DFT results

Li4CrNbW2O12 [P1, triclinic]
functional: r2SCAN+U
volume per atom: 10.1 A^3/atom

Ca2MgCu4 [I4/mcm, tetragonal]
functional: r2SCAN
zz component of the Ca electric-field-gradient tensor in its principal axis system: -2.92 ×10²¹ V/m²
(Vxx − Vyy)/Vzz at the Ca site: 0.74
magnitude of the Ca quadrupole coupling constant: 2.88 MHz
highest zero-field quadrupole resonance frequency of the Ca nuclei: 0.580 MHz
zz component of the Mg electric-field-gradient tensor in its principal axis system: 2.07 ×10²¹ V/m²
(Vxx − Vyy)/Vzz at the Mg site: 0.00

Fe6Co3Si2Ge [C2/m]
functional: PBEsol+DMFT
largest paramagnetic-state d-shell local moment at long times: 1.759 Bohr magnetons
maximum instantaneous local moment of a d shell: 2.297 Bohr magnetons

double half-Heusler Ti2Ni2InSb
functional: HSE06 with spin–orbit coupling
intrinsic conductivity per unit relaxation time (σ/τ) at T = 300 K: 5.4e-05 ×10¹⁸ per Ω m s
intrinsic conductivity per unit relaxation time (σ/τ) at T = 600 K: 0.052 ×10¹⁸ per Ω m s
intrinsic conductivity per unit relaxation time (σ/τ) at T = 900 K: 0.63 ×10¹⁸ per Ω m s

scandium(III) telluride [C2/c, monoclinic], at 6 GPa
functional: PBEsol
electronic density of states near the Fermi level (within about 0.2 eV): 0.149 states/eV per atom

SeBrCl3 [Cc, monoclinic]
functional: r2SCAN+rVV10
volume per atom: 27.3 A^3/atom

Cu4(PO4)3 [P-1]
functional: r2SCAN
E_hull: 59 meV atom⁻¹
cohesive energy: 4.76 eV atom⁻¹
density ρ: 3.83 g/cm3

CaPt(PO4)2 [P-3, trigonal]
functional: r2SCAN
dE_g/dP: 24.7 meV/GPa
calculated dE_g/d ln V: -1.81 eV
calculated change in the smallest direct energy gap per unit volumetric strain: -1.68 eV
inverse volume compressibility: 73.3 GPa

Sn2OF2 [P42/nmc]
functional: r2SCAN
VB1–VB2 splitting: 0.00 eV

Au2In4Pb [I4mm, tetragonal]
functional: PET-OMAD-S (machine-learned potential)
compression modulus: 51 GPa

CaNiMoO(PO4)2 [Pnma]
functional: r2SCAN+U
average net Bader charge per Ca atom: 1.69 e
average net Bader charge per Ni atom: 1.40 e
average net Bader charge per Mo atom: 2.40 e
average net Bader charge per P atom: 3.89 e
average net Bader charge per O atom: -1.47 e

Li2CaHfF8 [I-4, tetragonal]
functional: r2SCAN
average on-site harmonic force constant for lithium: 70 N/m
average on-site harmonic force constant for calcium: 156 N/m
average on-site harmonic force constant for hafnium: 460 N/m
average on-site harmonic force constant for fluorine: 124 N/m

Ag4InP10 [R3m, rhombohedral], (0001) facet, outermost layer Ag3P, subsurface 3 P
functional: r2SCAN
electron work function: 4.46 eV

MgAuCuSn [F-43m, cubic]
functional: r2SCAN+rVV10
electronic density of states near the Fermi level (within about 0.2 eV): 0.273 states/eV per atom
mean Fermi velocity ⟨vF⟩: 9.928 10⁵ m/s
isotropically averaged Drude plasma energy: 6.340 eV
directionally averaged resistivity–mean free path product: 13.30 10⁻¹⁶ Ω m²

silver bismuth tungstate [C2/m, monoclinic]
functional: GW (G₀W₀@r2SCAN)
calculated bandgap: 4.24 eV

lead sesquioxide [P2_1/c, monoclinic], hole-type charge carriers
functional: HSE06 with spin–orbit coupling
300 K Seebeck coefficient when doped to 1e+18 carriers per cubic centimeter: 646 μV/K
300 K Seebeck coefficient when doped to 1e+19 carriers per cubic centimeter: 448 μV/K
300 K Seebeck coefficient when doped to 1e+20 carriers per cubic centimeter: 253 μV/K
300 K Seebeck coefficient when doped to 1e+21 carriers per cubic centimeter: 82 μV/K

In3AlSb4 [Pmm2, orthorhombic]
functional: LDA
E_f: -0.11 eV atom⁻¹

Nb3Mo13 [Pm-3m]
functional: PBEsol
electronic density of states near the Fermi level (within about 0.4 eV): 0.509 states/eV per atom

Eu3VO6 [Cmc2_1, orthorhombic]
functional: r2SCAN
site-projected magnetic moment of V: 0.26 Bohr magnetons

HfNb2 [Cmmm, orthorhombic]
functional: SCAN
calculated bandgap: 0.00 eV

Nb5Pd4P4 [I4/m, tetragonal]
functional: r2SCAN
average linear coefficient of thermal expansion (CTE) at 1000 K: 9.4 10⁻⁶/K
average linear coefficient of thermal expansion (CTE) at 1300 K: 9.5 10⁻⁶/K

MgZnPdO4 [Imma, orthorhombic]
functional: r2SCAN
strongest IR peak position: 526 cm-1
integrated molar absorption coefficient of the strongest IR band: 1256 km/mol
summed IR intensity ΣI_IR: 3588 km/mol
highest polar LO phonon frequency: 687 cm-1

Mg5Cu [P-62m, hexagonal], (10-10) facet, film 4.6 angstroms in thickness
functional: HSE06
calculated bandgap: 0.00 eV

PbHfI6 [C2/m, monoclinic]
functional: r2SCAN+rVV10
E_hull: 41 meV atom⁻¹
cohesive energy: 3.19 eV atom⁻¹
density ρ: 5.77 g/cm3
E_form (SOC): -0.832 eV atom⁻¹